Simulation summary

compound & symmetry & case & theory & result \\
\hline
Ta$_{2}$Si & I4/mcm & +3% biaxial strain in the (110) plane & DFT-PBEsol & strain normal to the (110) plane -2.031 % \\
Fe$_{2}$AsO$_{6}$ & Pmn2$_{1}$ & - & r2SCAN+U & net magnetic moment 0.0 μB/atom \\